Computed values

Within r2SCAN+U+rVV10, MnS2O6F2 in P-3 is found to have an electron effective mass in the ab plane of 0.59 m_0 and an effective electron mass in the c direction of 0.63 m_0.
Sr3Ti2O7(001) [I4/mmm] covered by RuAl(110) [Pm-3m] was studied in r2SCAN+rVV10 (remark: this method failed a lab check: work of separation), where its work of interfacial separation equals 0.97 J m-2.
Within r²SCAN, KNaSeO3 in P-3m1 is found to have an energy above hull (E_hull) of 0.0 meV/atom, a cohesive energy Ec of 3.76 eV/atom and a mass per unit volume of 3.33 g/cm^3.
Within r²SCAN, rhombohedral B6C in R-3m, #166 is found to have a mean onsite force constant of the boron atoms of 366 N/m and a mean onsite force constant of the carbon atoms of 483 N/m.
Within HSE06 + spin-orbit coupling, p-type transport in tetragonal MgHg2CdSe4 in I-42m, #121 is found to have a Seebeck coefficient (1e+18 cm⁻³ doping, 900 K) of 666 μV/K, a Seebeck coefficient (1e+19 cm⁻³ doping, 900 K) of 483 μV/K, a Seebeck coefficient (1e+20 cm⁻³ doping, 900 K) of 290 μV/K and a Seebeck coefficient (1e+21 cm⁻³ doping, 900 K) of 131 μV/K.
TaVC in P3m1 was studied in r²SCAN, where its unscreened free-electron (Drude) plasma energy equals 2.93 eV, its minimum unscreened plasma energy over polarizations equals 2.85 eV, its lowest plasmon energy ħω_pl equals 11.81 eV, its opaque-surface solar absorptance α_sol equals 44 %, its T_vis of a 10 nm film equals 20 % and its width of the energy range where the principal components of Re ε differ in sign equals 0.00 eV.
Within r2SCAN+U, Sr5Fe4WO15 in C2/m is found to have an energy above hull (E_hull) of 5 meV/atom and a mass per unit volume of 6.03 g/cm^3.
Within r²SCAN, amorphous Ti36Hf32Nb32 oxide (remark: a learned potential made the glass) is found to have a total dielectric constant (electronic + ionic) of 22.824.